Calculated properties

According to HSE06, orthorhombic MgBe5NiO8 (Immm) (remark: doubtful: the cell and its end members may not have kept one structure) has an energy of mixing from Mg6NiO8 and Be6NiO8 in the Fm-3m structure of 55.19 meV/atom.